{"compound": "GeSc₂SeTe₃", "space_group": "No. 44", "method": "PET-OMAD-S (machine-learned potential)", "unit-cell volume [Å³]": 372.3, "number of formula units Z": 2, "volume per atom [Å³]": 26.59}